{"compound": "CaCu5In7", "space_group": "No. 44", "method": "r²SCAN", "unscreened free-electron (Drude) plasma energy [eV]": 5.29, "lowest principal unscreened plasma frequency [eV]": 5.10, "lowest-energy plasmon [eV]": 11.93, "−ε_1/ε_2 at 633 nm": 0.70, "solar absorptance of an opaque sample [%]": 27, "light transmittance τ_v of a 10 nm layer [%]": 15}